DFT results

amorphous Sn39Zn35Mg26 oxide was studied in r²SCAN (remark: a learned potential made the glass), where its static dielectric constant equals 13.242. HfNi$_{9}$Ga$_{2}$ in No. 123 was studied in r²SCAN, where its electrons per atom (filled shells, Ga 4p) equals 2.5 and its band centre from the Fermi level (filled shells, Ga 4p) equals -4.33 eV. Within r2SCAN+rVV10 with HSE06 band edges, a substitutional Se impurity at the Sb site in RbSb$_{2}$ in No. 12 (Wyckoff site 4i, x = 0.43, y = 0, z = 0.18) is found to have a transition level above valence band (+1/0) of 0.22 eV, a transition level below conduction band (+1/0) of 0.66 eV, a transition level above valence band (0/-1) of 0.37 eV and a transition level below conduction band (0/-1) of 0.51 eV. BaCu$_{2}$GeSe$_{4}$ in No. 23 was studied in r2SCAN+rVV10, where its energy above hull equals 51 meV/atom, its cohesive energy equals 3.97 eV/atom and its density equals 5.35 g/cm³. Experimentally, BaCu2GeSe4 (trigonal, P31) has a density of 5.451 g/cm³ (from X-ray cell). A F vacancy in CaSn$_{2}$F$_{6}$ in No. 2 (2i site, fractional coordinates 0.14, 0.92, 0.4, growth regime where this defect forms most readily) was studied in r2SCAN+rVV10 with HSE06 band edges, where its formation energy with Fermi level in mid gap equals 0.77 eV. Within r2SCAN+rVV10 shifted to the HSE06 gap, KLiZrTe$_{3}$ in No. 11 is found to have a refractive index at 589 nm (at 17° from a) of 3.01, a refractive index at 589 nm (along b) of 3.65 and a refractive index at 589 nm (at 35° from c) of 3.91. Within r²SCAN, the (0001) surface of Ti$_{3}$Mn$_{3}$SiAs$_{2}$ in No. 189 (Ti$_{3}$Si termination above Mn$_{3}$As$_{2}$ and, on the other side, Mn$_{3}$As$_{2}$ termination above Ti$_{3}$Si) is found to have a mean surface energy of 1.76 J/m² and a mean tensile surface stress averaged over directions of 0.3 N/m. Ti$_{3}$Ge in No. 221 was studied in optPBE-vdW, where its energy of formation equals -0.38 eV per atom. Within r²SCAN, ScIr2Al in Fm-3m is found to have a mean Bader basin volume (Sc) of 8.7 Å³, a mean Bader basin volume (Ir) of 22.9 Å³ and a mean Bader basin volume (Al) of 5.2 Å³. cubic AlAs(110) deposited on cubic GaAs(110) was studied in r2SCAN+rVV10 (remark: this method missed its lab check), where its conduction offset (film less substrate) equals 0.19 eV. In the lab, the interface of GaAs with AlAs shows a conduction band offset of 0.29 eV (AlAs's edge is the higher, 300 K). Bi$_{2}$Si$_{3}$O$_{9}$ in No. 176 (at a pressure of 8 GPa) was studied in r²SCAN, where its mean electron mass equals 1.08 electron masses. Within r²SCAN, BiScO3 in R3m is found to have a bulk modulus of 91 GPa. Within HSE, TaNb4Mo in Cmmm (+1% uniaxial strain along [100]) is found to have a volume of 17.5 Å³ per atom. O vacancy in Hf2ON2 in I4/mmm (in the growth that favours it most) was studied in r2SCAN with HSE06 band edges (remark: further charges may be stable), where its formation energy with Fermi level at valence band top (charge +2) equals 1.24 eV, its formation energy with Fermi level at valence band top (charge +1) equals 0.76 eV and its formation energy with Fermi level at valence band top (charge 0) equals 2.36 eV. SrAuF$_{5}$ in No. 2 (same cell size and shape as CaAuF$_{5}$) was studied in B3LYP (remark: doubtful: it relaxed to a cell whose proportions differ from the given one's by over 8%), where its computed band gap equals 4.43 eV. Within r²SCAN, Hf2Mo3 in R-3m is found to have an energy of formation of -0.07 eV per atom. MgAlCrS4 in Pnma was studied in r²SCAN (remark: the magnetic order is undecided), where its largest atomic moment equals 2.79 μB, its magnetisation equals 0.26 T and its lead of parallel spins over the best other order equals 0.0 meV per magnetic atom. Within r²SCAN, Sr3Ir2In3 in Cmcm is found to have a permittivity at 633 nm (ε1) of -0.79 and a permittivity at 633 nm (ε2) of 14. cubic TlCl(110) deposited on tetragonal HfSiO$_{4}$(101) was studied in r2SCAN+rVV10, where its work of separation equals 1.20 J/m², its shortest distance across equals 2.48 Å and its interface dipole equals 0.0343 eV. Within HSE, Ge$_{6}$SiC in No. 8 (remark: doubtful: it includes the strain energy of another functional's geometry) is found to have an energy of formation of 0.30 eV per atom. Sr$_{2}$ScWS$_{3}$O$_{3}$ in No. 8 was studied in r²SCAN (remark: doubtful: a missing or small moment may come from starting with too little spin, or none), where its density of states within about 0.2 eV of the Fermi level equals 0.256 states/eV per atom. Within rVV10, TlF in P4/nmm (at 2 GPa) is found to have a lowest optical phonon at the zone centre (negative if imaginary) of 42.20 cm⁻¹. Tl$_{2}$CuMgCl$_{5}$ in No. 36 was studied in r2SCAN+rVV10, where its quadrupole coupling size (Mg) equals 2.59 MHz and its highest NQR line (Mg) equals 0.725 MHz. Within OFR2, V$_{3}$W$_{2}$Al in No. 123 (remark: doubtful: it includes the strain energy of another functional's geometry) is found to have an energy of formation of -0.14 eV per atom. Pd$_{6}$Au$_{5}$In in No. 71 was studied in r²SCAN, where its states at Fermi level with spin-orbit coupling equals 0.30 per eV per atom. Within r2SCAN+rVV10, Cs$_{2}$Mg$_{2}$SnTe$_{4}$ in No. 12 is found to have a field gradient Vzz (Cs) of -3.83 ×10²¹ V/m², a field gradient's asymmetry (Cs) of 0.26, a quadrupole coupling size (Cs) of 0.318 MHz, a highest NQR line (Cs) of 0.068 MHz, a field gradient Vzz (Mg) of -0.94 ×10²¹ V/m² and a field gradient's asymmetry (Mg) of 0.62. Cs4AuIBr2 in P2/m was studied in r2SCAN+rVV10, where its field gradient Vzz (I) equals -0.85 ×10²¹ V/m², its field gradient's asymmetry (I) equals 0.81, its quadrupole coupling size (I) equals 14.1 MHz and its highest NQR line (I) equals 3.86 MHz. Ba$_{4}$Hf$_{3}$O$_{10}$ in No. 139 (evaluated at temperature T = 600 K) was studied in r²SCAN, where its lattice thermal conductivity within one 100 nm grain (a) equals 2.5 W/(m K), its lattice thermal conductivity within one 100 nm grain (b) equals 2.5 W/(m K) and its lattice thermal conductivity within one 100 nm grain (c) equals 1.4 W/(m K). Within r2SCAN+rVV10, CrSbSe$_{3}$ (chromium antimony triselenide) in No. 62 is found to have an elastic constant (C44) of 20.9 GPa, an elastic constant (C55) of 24.2 GPa and an elastic constant (C66) of 41.2 GPa. Within HSE06+D3, ordered Cd$_{0.5}$Zn$_{0.5}$Te in No. 122 is found to have a volume of 30.3 Å³ per atom. MgFe2NiC in P4/mmm was studied in r²SCAN, where its plasma frequency equals 2.78 eV, its rms Fermi velocity equals 3.00 ×10⁵ m/s, its resistivity times mean free path equals 20.5 ×10⁻¹⁶ Ω m², its lowest plasma frequency equals 2.71 eV, its highest plasma frequency equals 2.92 eV and its resistivity times mean free path along best axis equals 18.3 ×10⁻¹⁶ Ω m². Within r2SCAN+U, NaMnVO$_{4}$ in No. 62 (remark: without LO-TO splitting) is found to have a top optical phonon of 905 cm⁻¹.